{"formula": "FeS6Ta2", "sg": "P-31m, No. 162", "xc": "r2SCAN+U", "net magnetic moment [μB/atom]": 0.00}
{"formula": "AlTi5Zn4(110)", "sg": "P4/mmm, No. 123", "case": "4.0 Å film", "xc": "DFT-PBEsol", "net magnetic moment [μB/atom]": 0.50}
{"formula": "GaY2", "sg": "Pmmn, No. 59", "xc": "DFT (r2SCAN)", "net magnetic moment [μB/atom]": 0.30}
{"formula": "Hf3InN5", "sg": "C2/m, No. 12", "xc": "DFT (r2SCAN)", "net magnetic moment [μB/atom]": 0.00}
{"formula": "usovite-type Ba2CaCuF14V2", "xc": "r2SCAN+U", "remark": "the magnetic order is undecided", "net magnetic moment [μB/atom]": 0.15}
{"formula": "BeO4W", "sg": "I41/amd, No. 141", "xc": "DFT (r2SCAN)", "net magnetic moment [μB/atom]": 0.00}
{"formula": "INaNiO6", "sg": "P312, No. 149", "xc": "r2SCAN+U", "net magnetic moment [μB/atom]": 0.00}
{"formula": "Cs2S3V", "sg": "Cmcm, No. 63", "xc": "r2SCAN+rVV10", "net magnetic moment [μB/atom]": 0.17}
{"formula": "GaNi2Se3", "sg": "Cc, No. 9", "xc": "DFT (r2SCAN)", "net magnetic moment [μB/atom]": 0.00}
{"formula": "NiSn", "sg": "P63/mmc, No. 194", "case": "on the lattice of IrSn", "xc": "SCAN", "net magnetic moment [μB/atom]": 0.05}
{"formula": "Co2Ni5Pd", "sg": "Pbam, No. 55", "xc": "DFT (r2SCAN)", "net magnetic moment [μB/atom]": 1.00}
{"formula": "O8P2UYb", "sg": "C2, No. 5", "xc": "r2SCAN+U", "net magnetic moment [μB/atom]": 0.00}
{"formula": "FePd2", "sg": "P-3m1, No. 164", "xc": "DFT (r2SCAN)", "net magnetic moment [μB/atom]": 1.27}
{"formula": "KMnSe2", "sg": "I-4m2", "xc": "DFT (LDA)", "net magnetic moment [μB/atom]": 1.00}
{"formula": "K2Se6SnU2", "sg": "C2/m, No. 12", "xc": "r2SCAN+rVV10", "net magnetic moment [μB/atom]": 0.36}
{"formula": "Fe2Pt5Rh5", "sg": "C2/m, No. 12", "xc": "DFT (r2SCAN)", "net magnetic moment [μB/atom]": 0.00}
{"formula": "Hf2N4Ti", "sg": "P2/c, No. 13", "xc": "DFT (r2SCAN)", "net magnetic moment [μB/atom]": 0.00}
{"formula": "Ba4TiSn3O12", "sg": "P4/mmm", "xc": "DFT (r2SCAN)", "net magnetic moment [μB/atom]": 0.00}
{"formula": "chalcopyrite-type P2SnZn", "xc": "r2SCAN+rVV10", "net magnetic moment [μB/atom]": 0.00}
{"formula": "HgBe3Br8", "sg": "Cc", "xc": "DFT (r2SCAN)", "net magnetic moment [μB/atom]": 0.00}
{"formula": "TlBa2CuHgO5", "sg": "I4mm", "xc": "DFT (r2SCAN)", "net magnetic moment [μB/atom]": 0.00}
{"formula": "Fe2O6Sr", "sg": "P63/mcm, No. 193", "case": "on the lattice of SrRu2O6", "xc": "DFT (r2SCAN)", "net magnetic moment [μB/atom]": 0.67}
{"formula": "Be15CdSi16As32", "sg": "I-4", "xc": "r2SCANh", "net magnetic moment [μB/atom]": 0.00}
{"formula": "La2FeRuSi4", "sg": "Amm2", "xc": "DFT (r2SCAN)", "net magnetic moment [μB/atom]": 0.00}
{"formula": "MnMoO4", "sg": "Cmcm", "xc": "r2SCAN+U", "net magnetic moment [μB/atom]": 0.00}
{"formula": "Ba2O6PuU", "sg": "I4/m, No. 87", "xc": "r2SCAN+U", "net magnetic moment [μB/atom]": 0.00}
{"formula": "AlO6Pt2", "sg": "P42/mnm, No. 136", "xc": "DFT (r2SCAN)", "remark": "the magnetic order is undecided", "net magnetic moment [μB/atom]": 0.08}
{"formula": "S7TiV2", "sg": "Pmmn, No. 59", "xc": "r2SCAN+rVV10", "remark": "the magnetic order is undecided", "net magnetic moment [μB/atom]": 0.20}
{"formula": "GaMn6V5", "sg": "Immm, No. 71", "xc": "DFT (r2SCAN)", "net magnetic moment [μB/atom]": 0.37}
{"formula": "BaCo3H2O10V2", "sg": "R-3m, No. 166", "xc": "r2SCAN+U", "net magnetic moment [μB/atom]": 0.00}
{"formula": "Sc4Zn3In", "sg": "R-3m", "xc": "DFT (r2SCAN)", "net magnetic moment [μB/atom]": 0.00}
{"formula": "CsI4LiMn", "sg": "P21/m, No. 11", "xc": "r2SCAN+U+rVV10", "net magnetic moment [μB/atom]": 0.00}